Simulation summary

Calculations on the (10-10) surface of Rh2Co (P-3m1) (4.6 Å film) with GGA-PBEsol yield a D(E) averaged from about 0.2 eV below to about 0.2 eV above E_F of 1.774 states/eV per atom, a spin polarization P close to the Fermi level of -18.85 % and a maximum spin magnetic moment on a single atom of 1.932 μB.

Calculations on K₂ThNpTe₄ (P2/m, No. 10) with r²SCAN+rVV10 yield a volume per atom of 36.2 Å³ per atom.

Calculations on SiSeS (P2₁/c, No. 14) with r²SCAN+rVV10 yield an average volume of silicon atoms by Bader partitioning of 7.1 Å3, an average volume of selenium atoms by Bader partitioning of 35.6 Å3 and an average volume of sulfur atoms by Bader partitioning of 32.3 Å3.

With GGA-PBEsol, we obtain for NbRh₇ (Fm3̄m, No. 225) an E_form of -0.25 eV per atom.